Simulation summary

Pt2Sn3/AlGaN2(000-1) Schottky contact; r2SCAN meta-GGA; interface energy: 1.82 J/m²
ZrIr3Ge2Si2 [Pm]; r2SCAN+rVV10; volume: 16.7 Å³/atom
FrAgMgS2 [Cmme]; r2SCAN+rVV10; distance to the next valence band: 0.62 eV
NbOF3 [P212121]; r2SCAN meta-GGA; hole Frohlich coupling: 7.19; mean longitudinal polar phonon: 66 meV